First-principles data

Task: estimate the r²SCAN result for Zr3DyN2 (Imm2) (remark: 4f moments left out).
Answer: total magnetic moment 0.00 μB/formula unit

Task: estimate the BEEF-vdW result for AgGdGe (P-62m).
Answer: magnetic moment per formula unit 7.0 μB

Task: estimate the HSE result for U2O2Te (I4/mmm).
Answer: magnetic moment 6.0 μB per formula unit

Q: What does r²SCAN give for AgFe3 (Pm-3m)?
A: The net magnetic moment is 8.63 μB per formula unit.